| Compound | Space group | Case | Functional | Remark | Result |
|---|---|---|---|---|---|
| B4 OZn | - | (S_O–H_i) defect complex | DFT-HSE06 | - | binding energy (isolated defects minus complex) for (S_O–H_i)• formed from S_O× + H_i• 0.10 eV |
| ordered Hf0.5Zr0.5O2 | Pc, #7 | (H_i–H_i) defect complex, an ordered alloy | PBE0 | - | binding energy (isolated defects minus complex) for (H_i–H_i)•• formed from H_i• + H_i• -0.14 eV; binding energy (isolated defects minus complex) for (H_i–H_i)× formed from H_i′ + H_i• 0.27 eV; binding energy (isolated defects minus complex) for (H_i–H_i)′′ formed from H_i′ + H_i′ 0.35 eV |
| polar orthorhombic HfO2 | Pca21, #29 | (Y_Hf–V_O) defect complex | DFT-HSE06 | - | binding energy (isolated defects minus complex) for (Y_Hf–V_O)•• formed from Y_Hf× + V_O•• 0.51 eV; binding energy (isolated defects minus complex) for (Y_Hf–V_O)• formed from Y_Hf′ + V_O•• 0.74 eV; binding energy (isolated defects minus complex) for (Y_Hf–V_O)× formed from Y_Hf′ + V_O• 0.59 eV; binding energy (isolated defects minus complex) for (Y_Hf–V_O)′ formed from Y_Hf′ + V_O× 0.04 eV; binding energy (isolated defects minus complex) for (Y_Hf–V_O)′′′ formed from Y_Hf′ + V_O′′ -0.06 eV |
| monoclinic Ga2O3 | - | (N_O–Sn_Ga) defect complex | DFT-r2SCAN | - | binding energy (isolated defects minus complex) for (N_O–Sn_Ga)•• formed from N_O• + Sn_Ga• -0.48 eV; binding energy (isolated defects minus complex) for (N_O–Sn_Ga)• formed from N_O× + Sn_Ga• -0.02 eV; binding energy (isolated defects minus complex) for (N_O–Sn_Ga)× formed from N_O′ + Sn_Ga• 0.73 eV |
| wurtzite AlN | P63mc | O on N's site next to interstitial N | DFT-HSE06 | - | binding energy (isolated defects minus complex) for (O_N–N_i)× formed from O_N• + N_i′ 1.26 eV |
| monoclinic O2Zr | - | (Ti_Zr–V_Zr) defect complex | DFT-HSE06 | some electrons of Ti_Zr–v_Zr(-5) may be the host's own; Ti_Zr–v_Zr(-5) may not be converged; Ti_Zr–v_Zr can rearrange into a lower defect; v_Zr can rearrange into a lower defect | binding energy (isolated defects minus complex) for (Ti_Zr–V_Zr)′′′′′ formed from Ti_Zr′ + V_Zr′′′′ -0.46 eV |
| hexagonal GaN | - | (P_N–H_i) defect complex | DFT-HSE06 | - | binding energy (isolated defects minus complex) for (P_N–H_i)• formed from P_N× + H_i• 0.03 eV; binding energy (isolated defects minus complex) for (P_N–H_i)′ formed from P_N× + H_i′ 0.35 eV |
| α-quartz SiO2 | P3221 | F on O's site next to Mg on Si's site | DFT-r2SCAN | the host may rearrange around F_O–Mg_Si(+2); the host may rearrange around Mg_Si(+1); a lower state of Mg_Si(+1) may be missing | binding energy (isolated defects minus complex) for (F_O–Mg_Si)•• formed from F_O• + Mg_Si• 1.32 eV |